Computed values

compound	space group	theory	closest Cr–Se contact distance [Å]	closest As–Se contact distance [Å]
monoclinic CrAsSe4	C2/m, no. 12	r2SCAN+rVV10	2.50	2.55